DFT results

Crystal, Space group, Case, Functional, Result, measured
SnPtSe, "R3, #146", -, r2SCAN+rVV10, density 10.48 g/cm³; energy above competing phases -109 meV/atom; cohesive energy 4.75 eV/atom, -
MgGeN2O8, "C2/m, #12", -, r2SCAN meta-GGA, density 3.732 g/cm³; mean distance to the nearest neighbour 1.470 Å; lattice constant a 7.462 Å; lattice constant b 4.858 Å; lattice constant c 6.209 Å; β of the conventional cell 90.41 °, -
Cu2BaS2, "P21/c, #14", -, r2SCAN meta-GGA, density 4.89 g/cm³; cohesive energy 4.21 eV/atom, -
Ba2SeTe, R3m, -, HSE06 hybrid DFT, density 5.016 g/cm³; mean distance to the nearest neighbour 3.390 Å; lattice constant a 4.704 Å; lattice constant c 24.95 Å; shortest distance from Ba to another atom 3.356 Å, -
SnTiO2, "P2/m, #10", -, r2SCAN+U+rVV10, density 5.54 g/cm³; energy above competing phases 59 meV/atom; states at Fermi level 0.24 per eV per atom, -
AuLiK, "P4/nmm, #129", -, r2SCAN meta-GGA, density 4.98 g/cm³; energy above competing phases 57 meV/atom; cohesive energy 2.25 eV/atom; states at Fermi level 0.47 per eV per atom, -
nickel, "Fm-3m, #225", "(110) biaxial strain, ε = +1.5%", DFT (PBEsol), density 9.216 g/cm³; mean distance to the nearest neighbour 2.423 Å; shortest distance from Ni to its first shell of neighbours 2.423 Å; longest distance from Ni to its first shell of neighbours 2.484 Å; strain normal to the (110) plane -0.988 %, "unstrained Ni (fc cubic, Fm-3m): density 8.91 g/cm³ (293 K)"
Zr2N2Po, "P42/nmc, #137", -, r2SCAN meta-GGA, density 6.86 g/cm³; energy above competing phases 42 meV/atom; cohesive energy 6.15 eV/atom, -
Ge9N10, "P63/m, #176", -, r2SCAN meta-GGA, density 4.46 g/cm³; energy above competing phases 104 meV/atom; cohesive energy 4.40 eV/atom, -
Al2Ca, "R-3m, #166", -, r2SCAN meta-GGA, density 2.095 g/cm³; mean distance to the nearest neighbour 2.888 Å; lattice constant a 3.595 Å; lattice constant c 19.97 Å; mean distance from the Al site to its 7 nearest neighbours 3.057 Å, Al2Ca (Fd-3m): density 2.405 g/cm³ (X-ray density)
Ir3Rh2AgSb4Te2Se6, "P-3, #147", -, DFT-LDA, density 9.66 g/cm³; states at Fermi level 0.09 per eV per atom, -
bismuth platinate, "Fd-3m, #227", -, r2SCAN meta-GGA, density 10.79 g/cm³; energy above competing phases 11 meV/atom; cohesive energy 4.23 eV/atom, -